First-principles data

According to r2SCAN, Ba3Hf2O9Pb [P-3m1, No. 164] has an ab-plane effective electron mass of 1.0 m_e and an electron effective mass along c of 1.0 m_e.
At the r2SCAN level, La6FeRh2 [P21/c] shows a D(E_F) of 0.82 per eV per atom.
At the PBEsol+DMFT at 600 K with a fixed double counting level, MnCo3 [Pm-3m] (double counting: fixed, bands: pbesol, kelvin: 600) shows a magnetic-ion contribution to the states at the poorer edge of the DMFT gap (0 if there is no gap or a wide band sets it) of 0.00 %.
At the r2SCAN level, GePd5Sc [P4/mmm, No. 123] shows a bare plasma frequency ω_pl of 3.87 eV, a √⟨v_F²⟩ of 7.27 ×10⁵ m/s, a product of electrical resistivity ρ and carrier mean free path λ of 25.1 ×10⁻¹⁶ Ω m², a lowest plasma frequency ω_p of 3.71 eV, a max. plasma freq. of 3.95 eV and a product of bulk resistivity and mean free path (ρ_0λ) along the optimal axis of 24.4 ×10⁻¹⁶ Ω m².
According to r²SCAN + SOC, electrons as charge carriers in Al2Ru3Si3 [P-1, No. 2] (remark: The undoped crystal's own electrons and holes change the coefficient by 10 μV/K or more up to 10¹⁸ per cm³ at 300 K, up to 10²⁰ at 600 K and up to 10²⁰ at 900 K, and the second set's often at heavier doping and lower temperature too. Those values, of which some even have their sign reversed, hang on the gap, and on giving electrons and holes the same relaxation time. HSE06 gives these bands a gap of 0.60 eV) has a S (300 K, doping 1e+18 cm⁻³) of -354 μV K⁻¹, a S (300 K, doping 1e+19 cm⁻³) of -297 μV K⁻¹, a S (300 K, doping 1e+20 cm⁻³) of -143 μV K⁻¹ and a S (300 K, doping 1e+21 cm⁻³) of -86 μV K⁻¹.
According to a dielectric-dependent hybrid + SOC, PbSnO3/BiLuO3 on BiLuO3(001) has a hole barrier from PbSnO3 into BiLuO3 of -0.327 eV, a computed band gap E_g of PbSnO3 of 2.898 eV and a computed band gap E_g of BiLuO3 of 3.557 eV.
At the r²SCAN+rVV10 level, La3OSn [C2/m, No. 12] shows a bulk modulus B_0 of 48 GPa.
According to r2SCAN, BaCa3O12Ru4 [Pm, No. 6] (remark: doubtful: it includes the strain energy of another functional's geometry) has a ΔH_f of -2.06 eV/atom.
At the r²SCAN+rVV10 level, CoI3 [R-3, No. 148] (at p = 4.5 GPa) shows a minimum optical phonon frequency ω_min at the Γ point (imaginary modes negative) of 72.94 cm⁻¹.
At the r2SCAN level, SbSc2 [I4/mmm, No. 139] shows a σ_abs/V for a small spherical nanoparticle in water at λ = 400–700 nm of 12 μm²/μm³ and a σ_abs/V for a small spherical nanoparticle in water at λ = 700–1350 nm of 9.1 μm²/μm³.
According to r2SCAN, Ca3Mg8Zn3 [Immm, No. 71] has an optical reflectivity R at 450 nm of 72 %, an optical reflectivity R at 550 nm of 77 %, an optical reflectivity R at 633 nm of 80 % and an optical reflectivity R at 650 nm of 80 %.
Measurements on Se2Sn (P-3m1) find a smallest direct gap of 1.62 eV (CdI2 type (C6), direct transition, optical absorption). At the optB88-vdW level, 1T-Se2Sn [P-3m1, No. 164] shows a computed direct band gap of 0.61 eV.